DFT results

pure NiGa
functional: r2SCAN
excess volume relative to the pure elements: -19.8 %
ΔHf: -69.6 kJ/mol
decomposition energy (compound minus competing phases): 7.6 kJ/mol
tensile modulus: 140 GPa
bulk modulus: 176 GPa
modulus of rigidity: 51 GPa

Ag9In4 with 2 of 16 In atoms replaced by Bi
functional: r2SCAN
excess volume relative to the pure elements: -5.92 %
ΔHf: -0.0301 eV/atom
decomposition energy (compound minus competing phases): 0.019 eV/atom

Pd5Ga3 with Pt on 6 of 20 Pd sites
functional: r2SCAN
excess volume relative to the pure elements: -11.6 %
ΔHf: -0.649 eV/atom
decomposition energy (compound minus competing phases): 0.0038 eV/atom

Cu9Al4 with 4 of 16 Al atoms replaced by Ga
functional: r2SCAN
excess volume relative to the pure elements: -5.37 %
ΔHf: -0.202 eV/atom
decomposition energy (compound minus competing phases): -0.000053 eV/atom

Au8Al3 with 4 of 12 Al atoms replaced by In
functional: r2SCAN
excess volume relative to the pure elements: -3.30 %
ΔHf: -0.229 eV/atom
decomposition energy (compound minus competing phases): 0.0064 eV/atom

AuSn2 with Pb on 2 of 16 Sn sites
functional: r2SCAN
excess volume relative to the pure elements: 2.20 %
ΔHf: -0.150 eV/atom
decomposition energy (compound minus competing phases): 0.010 eV/atom

AuSn with 2 of 10 Sn atoms replaced by In
functional: r2SCAN
excess volume relative to the pure elements: 1.61 %
ΔHf: -0.216 eV/atom
decomposition energy (compound minus competing phases): -0.011 eV/atom

pure Au4Al
functional: r2SCAN
excess volume relative to the pure elements: -1.32 %
ΔHf: -102.45 kJ/mol
decomposition energy (compound minus competing phases): -6.25 kJ/mol
tensile modulus: 61.200 GPa
bulk modulus: 141.6 GPa
modulus of rigidity: 21.4 GPa

Pt3In2 with 2 of 8 In atoms replaced by Zn
functional: r2SCAN
excess volume relative to the pure elements: -1.16 %
ΔHf: -0.533 eV/atom
decomposition energy (compound minus competing phases): 0.040 eV/atom

NiIn co-doped with Zn (2 of 12 Ni sites) and Al (2 of 12 In sites)
functional: r2SCAN
remark: it fails the test of stability
excess volume relative to the pure elements: -5.15 %
ΔHf: -0.238 eV/atom
decomposition energy (compound minus competing phases): 0.061 eV/atom

NiBi3 with 3 of 8 Ni atoms replaced by Cu
functional: r2SCAN
remark: it fails the test of stability
excess volume relative to the pure elements: -7.47 %
ΔHf: 0.0729 eV/atom
decomposition energy (compound minus competing phases): 0.073 eV/atom

Pt2Al with 6 of 16 Pt atoms replaced by Pd
functional: r2SCAN
excess volume relative to the pure elements: -5.97 %
ΔHf: -0.8870 eV/atom
decomposition energy (compound minus competing phases): -0.0064 eV/atom